DFT results

r²SCAN predicts that KAuH$_{6}$ in No. 166 has a conventional cell volume (hexagonal axes, Z = 3) of 311.5 Å³. PBE gives CrNiTe$_{2}$ in No. 164 a conventional cell volume (Z = 1) of 82.92 Å³ and a volume per atom of 20.73 Å³.